Computed values

hybrid DFT (HSE06) predicts that CaAgP [No. 194] has a unit cell volume of 126.1 Å³ and a number of atoms in the cell of 6.
PET-OMat-S (machine-learned potential) gives alpha-elemental tin [No. 227] a conventional cell volume (8 atoms) of 294.6 Å³.
DFT (r2SCAN) gives InPO₄·H₂O [No. 2] a unit cell volume of 185.9 Å³ and a number of formula units Z of 2.
DFT (r2SCAN) gives Ag₂GeSiTe₄ [No. 42] a conventional cell volume of 983.9 Å³, a number of formula units Z of 4 and a volume per atom of 30.75 Å³.
r2SCAN+rVV10 predicts that YFeBr [No. 164] has a volume of the conventional unit cell of 141.4 Å³ and a number of formula units Z of 2.
DFT (r2SCAN) predicts that Mn₃GeTe₄ [No. 121] (remark: not the ground state) has a unit cell volume of 533.6 Å³ and a number of atoms in the cell of 16.
DFT (r2SCAN) gives GdYCu₄ [No. 44] a cell volume of 213.5 Å³ and a number of atoms in the cell of 12.
r2SCAN+rVV10 gives W₃Se₂Te₄ [No. 187] a unit cell volume of 222.1 Å³ and a number of formula units Z of 1.
r2SCAN+rVV10 gives LiIn₃I₆ [No. 225] a cell volume V (40 atoms) of 1502 Å³.
DFT (r2SCAN) predicts that rock salt lead(II) selenide [No. 225] has a conventional cell volume (Z = 4) of 233.9 Å³.
DFT-PBEsol gives Cs₃Au₂I [No. 71] a unit cell volume of 589.1 Å³, a number of formula units Z of 2 and a volume per atom of 49.09 Å³.
MACE-MPA-0 (machine-learned potential) gives FeMg₂TaO₆ [No. 225] a unit cell volume (40 atoms) of 478.2 Å³.
DFT (r2SCAN) predicts that Ac₂O₂S [No. 139] has a cell volume V (10 atoms) of 218.1 Å³.
DFT (r2SCAN) gives Al5P2As2Sb [R3m] a volume of the unit cell (hexagonal axes) of 693.4 Å³ and a number of formula units Z of 3.
DFT (r2SCAN) predicts that BaEuFe₂O₅ [No. 123] has a volume of the conventional unit cell (9 atoms) of 117.4 Å³ and a volume per atom of 13.04 Å³.
r2SCAN+rVV10 predicts that C₁₀H₁₄N₃O₈P [No. 2] has a unit cell volume (Z = 2) of 670.3 Å³ and a volume per atom of 9.310 Å³.
DFT (r2SCAN) gives Ti₅Se₄ [No. 87] a unit cell volume of 327.5 Å³ and a number of formula units Z of 2.
HISS gives Ti₂WIn [No. 123] a cell volume V of 68.54 Å³ and a number of atoms in the cell of 4.
hybrid DFT (HSE06) predicts that iridium monosilicide (IrSi) [No. 14] has a cell volume V of 108.7 Å³ and a number of formula units Z of 4.
DFT-PBEsol predicts that pyrite-type platinum diantimonide [No. 205] has a unit cell volume (Z = 4) of 270.0 Å³.
MACE-MPA-0 (machine-learned potential) gives CoNi₃GeSi₃ [No. 6] a volume of the conventional unit cell of 98.67 Å³ and a number of atoms in the cell of 8.
PET-MAD-S 1.6 (machine-learned potential) predicts that VMo [Pm-3m] has a cell volume of 28.96 Å³ and a number of atoms in the cell of 2.
DFT (r2SCAN) gives MgScAlO₄ [No. 160] a conventional cell volume (hexagonal axes, Z = 3) of 225.8 Å³.
PET-OMat-S (machine-learned potential) predicts that BaMg₂S₃ [No. 71] has a volume of the conventional unit cell (Z = 2) of 282.5 Å³.